Simulation summary

Within hybrid DFT (HSE06), the (001) face of MgGe2O5 (P-1) (outermost layer half a plane of Ge, subsurface O, from the bulk band edges) is found to have a surface electron affinity χ of 3.74 eV. Within r2SCAN + spin-orbit coupling, negative charge carriers (e⁻) in AgCd2GaSe4 (Pm) (remark: The undoped crystal's own electrons and holes change the coefficient by 10 μV/K or more up to 10²⁰ per cm³ at 300 K, up to 10²⁰ at 600 K and up to 10²⁰ at 900 K, and the second set's often at heavier doping and lower temperature too. Those values, of which some even have their sign reversed, hang on the gap, and on giving electrons and holes the same relaxation time. r2SCAN usually makes a gap too narrow. HSE06 gives these bands a gap of 0.02 eV) is found to have a Seebeck coefficient S at T = 300 K and doping concentration 1e+18 cm⁻³ of 11 μV K⁻¹, a Seebeck coefficient S at T = 300 K and doping concentration 1e+19 cm⁻³ of -10 μV K⁻¹ and a Seebeck coefficient S at T = 300 K and doping concentration 1e+20 cm⁻³ of -82 μV K⁻¹. Within r2SCAN+rVV10, AgHgZn (I4mm) is found to have an ω_p,a of 8.60 eV, a plasma frequency along the b axis of 8.60 eV, a plasma frequency for light polarized along c of 6.98 eV and a maximum plasma frequency over all directions of 8.60 eV. P-62m TaN(11-20) on Fm-3m CaSe(100) was studied in r2SCAN+rVV10, where its d_min (film–substrate) equals 2.84 Å.